## B1 Pt1 Rh1 (Pmn21)
DFT-r2SCAN results
n(Rh 4d) per atom summed over filled states: 8.2
centre of gravity of the occupied Rh 4d states with respect to the Fermi energy: -2.72 eV
n(Pt 5d) per atom summed over filled states: 8.8
centre of gravity of the occupied Pt 5d states with respect to the Fermi energy: -3.81 eV
n(B 2p) per atom summed over filled states: 2.4
centre of gravity of the occupied B 2p states with respect to the Fermi energy: -5.06 eV